Q: What does PBEsol give for Cd$_{2}$HgSe$_{2}$Te$_{2}$Zn (space group Cm)?
A: The mixing energy relative to CdZnSeTe and CdHgSeTe in the R3m structure is -1.577 meV/atom.